Crystal, Symmetry, Method, Formation energy [eV per atom]
tetragonal Yb4Ge2O, I4/mmm, r²SCAN, -1.49
tetragonal NaInSe2, I-42d, GGA-PBEsol, -0.77
cubic Zr4Pt2N, Fd-3m, r²SCAN, -1.31
MnVOF3, Amm2, r²SCAN+rVV10, -2.89
monoclinic KIBr2Cl2, P2_1/m, r²SCAN+rVV10, -0.83
K2NaBi, Fm-3m, r²SCAN+rVV10, -0.40
InGeS, R-3m, r²SCAN+rVV10, -0.46
trigonal MgScSe2, P-3m1, r²SCAN, -1.58